Computed values

Q: What does r²SCAN + SOC give for conduction electrons in tetragonal CaAu$_{2}$F$_{12}$ (P-4m2, no. 115)?
A: The maximum S²σ/τ at 300 K is 7.6 ×10¹⁰ W/(m K² s), the maximum S²σ/τ at 600 K is 15 ×10¹⁰ W/(m K² s) and the maximum S²σ/τ at 900 K is 18 ×10¹⁰ W/(m K² s).

Task: estimate the DFT (LDA) result for hexagonal Ru$_{2}$Pt (P-62m, no. 189).
Answer: cell volume per atom 13.6 Å³ per atom